First-principles data

Crystal & Space group & Functional & Remark & Result \\
\hline
CrSi2 (chromium disilicide) & I4/mmm, No. 139 & r²SCAN & - & total magnetic moment per formula unit 0.00 μB \\
C14 YOs2 & P63/mmc & BLYP & - & total spin moment 0.00 μB/formula unit \\
α-copper indium diselenide & - & r2SCAN+rVV10 & - & net magnetic moment 0.00 μB per formula unit \\
AuPtMnCo2Al5 & Pm, No. 6 & GGA-PBEsol & another spin order may be lower & total spin moment 1.26 μB/formula unit \\
Al2Se2S & Cc, No. 9 & r²SCAN & - & net magnetic moment 0.00 μB/formula unit \\
Zn2FeZr6 & P-62m, No. 189 & r²SCAN & - & magnetic moment per formula unit 0.34 μB \\
CuLi2P & P6_3/mmc, No. 194 & HSEsol & - & total magnetic moment 0.00 μB per formula unit \\
MnCoF6 & R-3, No. 148 & r2SCAN+U & - & magnetic moment per formula unit 6.0 μB \\
Mn4BrClI10 & Imm2, No. 44 & r2SCAN+rVV10 & another spin order may be lower & magnetic moment 16.0 μB/formula unit \\
CuPt-ordered GaInAs2 & - & r2SCAN+rVV10 & - & total spin moment per formula unit 0.00 μB \\
Rb2NaYbF6 & Fm-3m & GGA-PBEsol & the magnetic order is undecided & magnetic moment 1.0 μB per formula unit \\
Zr2TiKO6 & P4/mmm, No. 123 & GGA-PBEsol & another spin order may be lower & magnetic moment 1.0 μB per formula unit \\
VMnO3 & R3c, No. 161 & r²SCAN & doubtful: it relaxed to a cell whose proportions differ from the given one's by over 8%; other calculations of this phase find no net moment & total spin moment per formula unit 2.27 μB \\
LiReO4 (lithium perrhenate) & I4_1cd, No. 110 & r²SCAN & - & magnetic moment 0.00 μB/formula unit \\
Bi2TeS5 & Pbam, No. 55 & r2SCAN+rVV10 & - & total magnetic moment 0.00 μB per formula unit \\
Fe2RbF6 & Imma, No. 74 & r²SCAN & the magnetic order is undecided & net moment per formula unit 4.58 μB \\
ZnCs2SiO4 & Cm, No. 8 & r²SCAN & - & total spin moment 0.00 μB per formula unit \\
RbNdS2 & R-3m & r²SCAN & other calculations of this phase find no net moment & net magnetic moment 3.0 μB per formula unit \\
Sc3Mg2Tc & P-3m1 & r2SCAN+rVV10 & - & total spin moment 0.00 μB per formula unit \\
Al2ScGe & P4/mmm, No. 123 & r2SCAN+rVV10 & - & magnetic moment 0.00 μB/formula unit \\
PtTe & R-3m, No. 166 & r2SCAN+rVV10 & - & magnetic moment 0.00 μB/formula unit \\
VBaTeO6 & P-31c, No. 163 & r²SCAN & - & magnetic moment per formula unit 0.00 μB \\
CoCuO2 & P6_3/mmc, No. 194 & r2SCAN+U & - & total magnetization per formula unit 0.00 Bohr magnetons \\
RuBiTe & P2_1/c, No. 14 & rev-vdW-DF2 & - & net moment 0.00 μB/formula unit \\
K2Y4Sn2S11 & P4/ncc & r2SCAN+rVV10 & - & total moment μ_tot 0.00 μB per formula unit \\
CdCa2N2 & I4/mmm, No. 139 & r²SCAN & - & total moment μ_tot 0.00 μB per formula unit \\
TaRuBaO6 & P312, No. 149 & r²SCAN & - & magnetic moment 0.00 μB per formula unit \\
Rh4Y4Si7 & Cmcm, No. 63 & r²SCAN & - & total magnetization per formula unit 0.00 Bohr magnetons \\
half-Heusler MnNiSb & F-43m & GGA-PBE & - & total magnetic moment 4.00 μB/formula unit \\
In2MgGeO6 & R3, No. 146 & r²SCAN & - & net magnetic moment 0.00 μB per formula unit \\
Ni3Pd2Fe2 & C2/m, No. 12 & vdW-DF & - & magnetic moment 8.19 μB/formula unit \\
Bi2Se & P-3m1 & rev-vdW-DF2 & - & total magnetic moment 0.00 μB/formula unit \\